* Ir3Ru2Gd2B4 (#69): DFT-r2SCAN sizes of spin moments (with spin-orbit coupling, Gd) 7.06 μB, sizes of spin moments (with spin-orbit coupling, Ru) 0.21 μB, net spin moment (with spin-orbit coupling) 13.79 μB per formula unit
* SnNpNa2O6 (#14): DFT-r2SCAN sizes of spin moments (with spin-orbit coupling, Np) 0.94 μB
* Ti2UO6 (#12): r2SCAN+U sizes of spin moments (with spin-orbit coupling, U) 1.59 μB, net spin moment (with spin-orbit coupling) 1.91 μB per formula unit